First-principles data

[PET-OMat-S (machine-learned potential)] Pb5SnS6 (space group C2/m): volume of the unit cell (24 atoms) = 640.7 Å³, volume per atom = 26.70 Å³
[PET-OMAD-S (machine-learned potential)] Cd2PbTe3 (space group C2/c, monoclinic): volume of the unit cell = 693.9 Å³, number of atoms in the cell = 24, volume per atom = 28.91 Å³
[GGA-PBEsol] Sn2CaBaO6 (space group P4/mmm, tetragonal): volume of the unit cell = 135.6 Å³, number of formula units Z = 1
[r²SCAN] TiBeSi (space group P4/nmm): volume of the unit cell = 75.48 Å³, number of formula units Z = 2
[r2SCAN+U] Fe3Na4O7 (space group C2, monoclinic): volume of the unit cell (Z = 2) = 409.9 Å³, volume per atom = 14.64 Å³
[GGA-PBE] TiHgNSb (space group P3m1, trigonal): volume of the unit cell (Z = 1) = 97.12 Å³, volume per atom = 24.28 Å³
[GGA-PBEsol] Pt3CaB (space group P4mm, tetragonal): volume of the unit cell = 77.03 Å³, number of atoms in the cell = 5
[r²SCAN] PaSrRa2O6 (space group C2/m, monoclinic): volume of the unit cell (20 atoms) = 369.0 Å³
[r²SCAN] Al4InFeSc (space group P4/mmm, tetragonal): volume of the unit cell (7 atoms) = 120.5 Å³
[r2SCAN+rVV10] HfTeS (space group C2/m, monoclinic): volume of the unit cell (36 atoms) = 965.2 Å³
[GFN1-xTB (tight binding)] HfPd8 (space group I4/mmm): volume of the unit cell (18 atoms) = 299.6 Å³
[DFT-LDA] SrAgAs (space group P63/mmc): volume of the unit cell = 139.4 Å³, number of formula units Z = 2, volume per atom = 23.23 Å³